Computed values

Fe3Co3Si2 (R3m) by r2SCAN meta-GGA => elastic shear modulus 126 GPa, Young's modulus of elasticity 322 GPa
beta-Si3N4 (P63/m), vacancy of Si next to interstitial O by HSE06 hybrid DFT (remark: v_Si–O_i(-2) can rearrange into a lower defect; v_Si–O_i can rearrange into a lower defect; v_Si can rearrange into a lower defect; the host may rearrange around O_i(-2)) => association energy for Fermi energy at mid-gap (isolated defects minus complex) 0.76 eV
LaCu2P2 (I4/mmm) by r2SCAN meta-GGA => D(E) averaged from about 0.2 eV below to about 0.2 eV above E_F 0.318 states/eV per atom, free-carrier plasma energy averaged over all directions 4.290 eV, ħω_p,ab 3.669 eV, Drude ħω_p (c-axis component) 5.319 eV, direction-averaged ρλ 17.78 10⁻¹⁶ Ω m², resistivity–mean free path product in the basal plane 22.79 10⁻¹⁶ Ω m²
La4P2Se (R-3m) by r2SCAN+rVV10 => average La Bader charge 1.28 e, average P Bader charge -1.85 e, average Se Bader charge -1.41 e
amorphous indium-silver-arsenic-selenium (14 at.% In, 9 at.% Ag, 5 at.% As and 72 at.% Se) by r2SCAN+rVV10 (remark: a learned potential made the glass; this method failed its lab check; its conductivities tend to be low) => AF thermal conductivity at 300 K 0.167 W m-1 K-1, coefficient of thermal diffusivity at 300 K 0.114 mm²/s
Sr5N2S2 (C2/m) by GGA-PBEsol => lattice constant a 13.81 Å, b lattice parameter 4.875 Å, unit cell dimension c 7.973 Å, crystallographic density D_x 4.013 g/cm³, mean NN distance 2.623 Å, conventional-cell β 125.2 °
Ba2Bi2O5 (P2_1/c), Sn_Bi by r2SCAN with HSE06 band edges => transition level (+1/−1) above E_v 1.85 eV, transition level (+1/−1) below E_c 1.09 eV
Sc10Tl3Sb3 (P-62m) by r2SCAN+rVV10 => crystallographic density D_x 6.41 g/cm³, E_compound − E_competing phases -15 meV per atom, E_coh 4.31 eV/atom, total DOS at the Fermi energy 0.46 per eV per atom
tetragonal AgGaS2, Bi_Ag, 25% Bi substitution by r2SCAN meta-GGA (remark: doubtful: the moment doesn't fit the electron count, so bands are partly filled on this k-mesh) => total magnetization of the cell 0.925 Bohr magnetons, largest on-site spin moment 0.303 Bohr magnetons
ZnNiMnO4 (P4_122) by r2SCAN+U and HSE06 => ε(0) 10.9
Zn2SeTe (P3m1), at 1 GPa by Stillinger-Weber (force field) => lowest optical-branch frequency at the BZ center (negative for an imaginary mode) 30.51 1/cm
Mg2MnWO6 (R3) by r2SCAN+U => calculated Kane energy E_P of the lowest direct interband transition 0.16 eV, calculated energy of the absorption threshold above the fundamental gap 0.06 eV, birefringence Δn at 589 nm 0.022, real refractive index (589 nm) 2.43
SrCaAuGa (Amm2) by r2SCAN meta-GGA => principal EFG component V_zz at the Sr site -2.39 ×10²¹ V/m², η of the EFG at Sr 0.82, absolute value of eQV_zz/h at the strontium nucleus 17.6 MHz, highest Sr NQR frequency 2.77 MHz, principal EFG component V_zz at the Ca site 1.13 ×10²¹ V/m², η of the EFG at Ca 0.63
InTe2 (Cmcm) by r2SCAN+rVV10 (remark: elastically unstable) => single-crystal elastic constant C11 72.1 GPa, single-crystal elastic constant C12 30.7 GPa, single-crystal elastic constant C13 23.8 GPa, single-crystal elastic constant C22 44.4 GPa, single-crystal elastic constant C23 41.0 GPa, single-crystal elastic constant C33 113 GPa
HoMnB4 (Pbam), double counting: fixed, kelvin: 600 by PBEsol+DMFT at 600 K with a fixed double counting, paramagnetic (remark: 4f levels left out; 4f moments left out) => paramagnetic DMFT band gap 0.0 eV, mass enhancement m*/m from DFT+DMFT 2.10, DMFT Sommerfeld coefficient per mole of formula units 17.5 mJ/(mol K²), long-time μ_loc (DMFT) 0.90 Bohr magnetons, instantaneous local moment (DFT+DMFT) 2.07 Bohr magnetons
CaY3Se4 (Pm-3m) by r2SCAN, with independent particles => 248 nm k value of the film 1.17, index of refraction of the film at 248 nm 2.78
IrCuAg (P4/nmm) by r2SCAN meta-GGA => ρλ along the worst axis 23.1 ×10⁻¹⁶ Ω m²
YFe2C2 (Fddd) by r2SCAN meta-GGA => B_0 236 GPa
Cs2P3 (Fmmm) by r2SCAN with spin–orbit coupling (remark: The undoped crystal's own electrons and holes change the coefficient by 10 μV/K or more up to 10¹⁸ per cm³ at 900 K, and the second set's often at heavier doping and lower temperature too. Those values hang on the gap, and on giving electrons and holes the same relaxation time. r2SCAN usually makes a gap too narrow. HSE06 gives these bands a gap of 1.37 eV) => undoped thermopower S at 600 K with relaxation time inversely proportional to the DOS -141 μV/K, undoped thermopower S at 900 K with relaxation time inversely proportional to the DOS -81 μV/K
AlInN2 (010) [wurtzite (10-10)] with a monoclinic HfO2 (10-1) overlayer, coincidence cell 2 by r2SCAN+rVV10 with HSE06 band edges => valence band offset (film relative to the substrate) -1.33 eV, conduction band offset (film relative to the substrate) 1.82 eV
Bi2Sn2Te5 (P-3m1) by r2SCAN+rVV10 => intraband plasma frequency 0.70 eV, Fermi velocity v_F (rms) 4.22 ×10⁵ m/s, bulk resistivity × electron mean free path 462 ×10⁻¹⁶ Ω m², minimum plasma energy ħω_p 0.44 eV, maximum plasma frequency 0.79 eV, ρ_0λ along the best axis 365 ×10⁻¹⁶ Ω m²
IrRh3 (111) surface (Pm-3m), 8.8 Å thick film by HSE12s => calculated bandgap 0.00 eV
chalcopyrite MgGeAs2 by G0W0 with the Wannier-Mott model (from r2SCAN) => lowest direct exciton energy (G0W0+BSE) 1.69 eV
Ti3GaO (Cmcm) by r2SCAN meta-GGA => formation energy per atom -1.46 eV/atom
Fe5Al2 (R-3m), v_Al^{×}, 28-atom supercell by HSE06 hybrid DFT => D(E) averaged from about 0.4 eV below to about 0.4 eV above E_F 0.335 states/eV per atom, spin polarization around the Fermi energy -20.02 %, total magnetization of the cell 53.65 Bohr magnetons, largest on-site spin moment 3.159 Bohr magnetons
Ge3TeSe2 (P3m1), N_Te, growth conditions giving the lowest defect formation energy by r2SCAN+rVV10 with HSE06 band edges => defect formation energy at the valence band maximum (q = 0) 1.94 eV, defect formation energy at the valence band maximum (q = -1) 1.94 eV
Ba3Sr3PuO8 (R-3m) by r2SCAN meta-GGA => Pu-projected spin moment magnitude from a calculation with spin-orbit coupling 3.38 Bohr magnetons, total spin magnetization with SOC 3.84 μB per formula unit
ScMnInBi3 (P-3m1) by r2SCAN+rVV10 => formation energy per atom -0.18 eV/atom
Cs2NaSb (P63/mmc) by r2SCAN+rVV10 => formation energy per atom -0.57 eV/atom
Y6Al2O (Fm-3m) by r2SCAN meta-GGA => Y RMS displacement per axis at 0 K 0.044 Å, Al RMS displacement per axis at 0 K 0.059 Å, O RMS displacement per axis at 0 K 0.060 Å
Sr2VWO6 (P4/mmm) by r2SCAN meta-GGA => elastic shear modulus 104 GPa, Young's modulus of elasticity 261 GPa
Cu2Cr3TaS8 (R-3m) by r2SCAN meta-GGA => magnetic moment 0.00 μB per atom